Computed values

formula; space group; case; functional; donor energy level below the bottom of the conduction band [eV]; acceptor ionization energy [eV]; deepest defect level measured from the nearest band edge [eV]
TiSnO4; #65; cobalt on the titanium site (CoTi); r2SCAN, against HSE06's band edges; 2.73; 1.47; 1.47
Bi2O2Te; I4/mmm; Sb on Te's site; r2SCAN, against HSE06's band edges; 0.18; 0.12; 0.12